{"compound": "VO(PO4)", "space_group": "P4/n", "method": "DFT-HSE06", "calculated layer band gap [eV]": 3.30}